First-principles data

PdCuIn (space group I4mm) by r2SCAN => atomic volume 15.6 Å3/atom